At the PBEsol level, Li2AlGaTe4 (I-4) shows a calculated band gap of 1.66 eV.
At the PBE level, Nb2RuH2 (I4/mmm) shows a volume of 10.8 Å³/atom.
According to r2SCAN+U, K2MnPdF6 (P21/c) has a largest atomic moment of 4.10 μB, a magnetisation of 0.24 T and a lead of parallel spins over the best other order of 52 meV per magnetic atom.
At the PBEsol level, WGeC2 (P3m1) shows a volume of 12.4 Å³/atom.